First-principles data

compound	symmetry	method	result
BaMg3Ag2	P6/mmm	DFT-r2SCAN	nearest neighbours (Mg–Ag) 2.90 Å; nearest neighbours (Ba–Ag) 3.45 Å
VP2Se6	R3	r²SCAN+rVV10	nearest neighbours (P–P) 2.18 Å; nearest neighbours (P–Se) 2.20 Å; nearest neighbours (V–Se) 2.53 Å